We ran r²SCAN on Al₃B₃N₃Sb₂P (P31m) and found that its volume of the unit cell (12 atoms) is 160.3 Å³ and its volume per atom is 13.36 Å³.
We ran r²SCAN on CoNbO₄ (P2/c) and found that its unit cell volume is 119.8 Å³, its number of formula units Z is 2 and its volume per atom is 9.980 Å³.
We ran r²SCAN on Mn₄Al₄Ge (P4/nmm) and found that its unit cell volume (18 atoms) is 258.8 Å³.
We ran r²SCAN on TaNi7 (Fm-3m) and found that its volume of the unit cell is 362.9 Å³ and its number of atoms in the cell is 32.
We ran HSE06 on MoVC (I4̄2d) and found that its unit cell volume (24 atoms) is 279.0 Å³.
When AgLaZnIn₂ (I4mm) is calculated with WC, the cell volume V is 228.3 Å³, the number of formula units Z is 2 and the volume per atom is 22.83 Å³.
When CuZnBr₄ (I4̄) is calculated with r2SCAN+rVV10, the unit cell volume (12 atoms) is 341.3 Å³.
When CsCl-type RhGa is calculated with PET-OMat-S (machine-learned potential), the cell volume V is 28.07 Å³, the number of formula units Z is 1 and the volume per atom is 14.03 Å³.
When Sn₂CGe (R3m) is calculated with r²SCAN, the unit-cell volume (hexagonal axes) is 529.2 Å³ and the number of atoms in the cell is 24.
We ran r²SCAN on Ta5Rh (C2/m) and found that its unit cell volume (12 atoms) is 206.4 Å³.
We ran HSE06 on PbCl2-type barium diiodide and found that its unit cell volume is 522.1 Å³ and its number of atoms in the cell is 12.
When C₃₆H₂₆S₄ (P1̄) is calculated with r2SCAN+rVV10, the conventional cell volume (66 atoms) is 653.4 Å³.
When VMo₂O₆ (P4₂/mnm) is calculated with r²SCAN, the unit cell volume is 191.0 Å³ and the number of formula units Z is 2.
We ran r²SCAN on In₇IrTaO₈ (F4̄3m) and found that its unit-cell volume is 1110 Å³ and its number of formula units Z is 4.
We ran r²SCAN on Rh₂Pt₃Ga (C2/m) and found that its cell volume V is 350.4 Å³ and its number of atoms in the cell is 24.
We ran GGA-PBEsol on Co₂FeNiS₆ (R3) and found that its unit cell volume (hexagonal axes, 30 atoms) is 406.8 Å³.